Compound  Symmetry  System  Functional  Remark  Result
Ti₂N₂S  Cmc2₁  -  DFT (PBEsol)  -  calculated smallest direct gap 1.381 eV
CdInGaSe₂Te₂  C2  P = 1 GPa  HSE06 hybrid DFT  -  calculated smallest direct gap 1.817 eV
SrCaP₄O₈  Cm  -  DFT-LDA  -  calculated smallest direct gap 3.333 eV
Mg₂Cd₂HgTe₅  Imm2  +1.6% equibiaxial strain in (100)  r²SCAN+SOC  -  calculated smallest direct gap 1.105 eV
carbon tetrafluoride phase II  -  P = 1 GPa  DSH  -  calculated smallest direct gap 17.62 eV
cesium hexafluoroaurate  R3̄m  -1% equibiaxial strain in (0001)  PBE0-1/3+SOC  -  calculated smallest direct gap 6.484 eV; energy relative to the unstrained cell 0.344 meV/atom; mean in-plane stress, positive in tension -0.291 GPa
Hf₃ZrS₆Se₂  C2/m  -  PBE0  -  calculated smallest direct gap 2.072 eV
lanthanum disilicate  C2/m  -  r2SCAN meta-GGA  -  calculated smallest direct gap 5.198 eV
MgCu₂SiSSe₃  Cm  +1.6% biaxial strain in (001), no Poisson relaxation  MS2  -  calculated smallest direct gap 1.206 eV
Li₄BaSb₂  R3̄m  same cell size and shape as Li₄BaAs₂  DFT (PBEsol)  doubtful: the gap is so narrow that the bands may be crossed or inverted  calculated smallest direct gap 0.784 eV
LaAlF₆  Fm3̄m  -2% [110] uniaxial strain  HSE06 hybrid DFT  -  calculated smallest direct gap 9.261 eV; energy relative to the unstrained cell 1.094 meV/atom; uniaxial stress, positive in tension -0.971 GPa
GeSbSe₃  R3̄  same cell size and shape as SiSbSe₃  HSE06+D3(BJ)  -  calculated smallest direct gap 0.433 eV
Ca₂In₃GaTe₈  Pm  -  GW (G0W0@r²SCAN)  -  calculated smallest direct gap 1.956 eV
YHAt₂  P6₃/mmc  -  DSH  -  calculated smallest direct gap 4.111 eV
Mg3HgTe4  P-43m  at 4 GPa  SCAN  -  calculated smallest direct gap 1.540 eV
K2AcBiTe4  P2/m  -  LAK  -  calculated smallest direct gap 1.964 eV